With G0W0 with the Bethe-Salpeter equation (from r2SCAN), we obtain for GaOF in No. 92 a calculated optical gap by G0W0 and the Bethe-Salpeter equation of 5.79 eV, an energy of the lowest direct exciton by G0W0 and the Bethe-Salpeter equation of 5.79 eV and a calculated binding energy of the exciton that the optical gap counts of 0.53 eV.
Calculations on In5As3S3 in No. 8 with G0W0 with the Wannier-Mott model (from r2SCAN) (remark: with the binding by the Wannier-Mott model) yield a calculated optical gap by G0W0 and the Bethe-Salpeter equation of 1.55 eV and an energy of the lowest direct exciton by G0W0 and the Bethe-Salpeter equation of 1.55 eV.